Ge1 Ni1 Pb1 (Cmcm, #63); r2SCAN; net moment: 0.00 μB/formula unit
Ag1 K2 S4 Sb1 (I-4, #82); r2SCAN+rVV10; net magnetisation: 0.00 μB per formula unit
Mo1 Te1 (P-1, #2); r2SCAN+rVV10; magnetic moment: 0.00 μB/formula unit
Be1 Cr4 Ru8 Sn3 (Pm-3m, #221); r2SCAN (remark: not the ground state); total spin moment: 7.38 μB/formula unit
Mg1 Sr1 Te2 (R-3m, #166); r2SCAN+rVV10; total spin moment per formula unit: 0.00 μB
Ni6Sn2Si (P-62m); r2SCAN; net magnetic moment: 0.00 μB per formula unit
Fe4 Ge5 Sn2 Ti4 (Fmm2, #42); PBE (remark: another spin order may be lower); total spin moment: 3.07 μB/formula unit
manganese(II) telluride (Pnma, #62); r2SCAN+rVV10; magnetic moment: 0.00 μB per formula unit
As5 Nb8 Si11 (Pmm2, #25); r2SCAN; net magnetic moment: 0.00 μB per formula unit
Pt8 Rb1 Yb1 (P6/mmm, #191); r2SCAN; total magnetic moment: 0.00 μB per formula unit
Br1 Cl5 V3 (P31m, #157); r2SCAN; total spin moment: 0.00 μB/formula unit
Cs2AgSb (Cmcm); HSEsol; magnetic moment: 0.00 μB/formula unit
VTiPtSe6 (P3m1); LDA (remark: another spin order may be lower); total spin moment: 1.10 μB per formula unit
Nb9 Rh1 (P4/m, #83); PBE; magnetic moment: 0.00 μB per formula unit
Ba5(AsO4)3S (P21/m); r2SCAN; net moment: 1.00 μB/formula unit
Cr2 Mn1 O8 Te1 (Cmmm, #65); MS0 (remark: not the ground state); total spin moment per formula unit: 8.99 μB
Cr1 O8 Te1 Y2 (Cmmm, #65); HSE06 (remark: another spin order may be lower); total spin moment: 2.00 μB per formula unit
I2 Sb2 Si1 Zn2 (P-4m2, #115); r2SCAN+D4; magnetic moment: 0.00 μB per formula unit
Au1 Hf1 O5 Sc1 (P1, #1); r2SCAN; total spin moment per formula unit: 0.00 μB
WCr5 (Cmmm); WC (remark: doubtful: the run may have ended in a false, metastable or unconverged electronic or spin state); magnetic moment: 0.00 μB per formula unit
OsO2 (P42/mnm); r2SCAN; total spin moment: 0.00 μB per formula unit
Al1 As1 Si2 Te6 (R3, #146); r2SCAN; net magnetic moment: 0.00 μB/formula unit
In1 Li3 Rb2 S4 (P4₂/nnm, #134); r2SCAN; net magnetic moment: 0.00 μB per formula unit
Ba1 Ir1 Mg1 (P4/nmm, #129); r2SCAN; total magnetic moment: 0.00 μB per formula unit
Hg3SO4 (P21/m); r2SCAN+rVV10; total spin moment: 0.00 μB per formula unit
Ge6 Pa4 Tc7 (Im-3m, #229); PBEsol; magnetic moment: 0.00 μB per formula unit
Al1 Ca1 O5 Ru1 (C2/c, #15); r2SCAN; net magnetisation: 0.00 μB per formula unit
Cu1 La1 Zn12 (Fm-3c, #226); r2SCAN; total spin moment per formula unit: 0.00 μB
Fe1 Ge1 H6 O6 (P1, #1); optB88-vdW; magnetic moment: 4.00 μB/formula unit
Pb2FeO5 (Cmcm); r2SCAN+U; total magnetic moment: 0.00 μB/formula unit
Ti5Nb2Pd (I4/mmm); r2SCAN; total magnetic moment: 0.00 μB per formula unit
BaAl2TeI6 (P1); r2SCAN+rVV10; total magnetic moment: 0.00 μB per formula unit